First-principles data

Compound & Space group & Functional & Result \\
\hline
GeSbZn & P-3m1 & r2SCAN & cell volume V (Z = 2) 161.1 Å³ \\
AgPdZn2 & Fm-3m & HISS & cell volume V (Z = 4) 238.7 Å³; volume per atom 14.92 Å³ \\
Fe2MnNi & P3m1 & MACE-MPA-0 (machine-learned potential) & cell volume V 44.24 Å³; number of formula units Z 1 \\
Bi2CaF8 & I4/mmm & r2SCAN & cell volume V 346.2 Å³; number of atoms in the cell 22 \\